Computed values

O1-cobalt dioxide was studied in HSE06, where its size of the largest magnetic moment inside any cobalt atomic sphere equals 1.03 μB.
Within HSE06, Br2F4IrRb2 [I4/mmm] is found to have a size of the largest magnetic moment inside any iridium atomic sphere of 0.55 μB.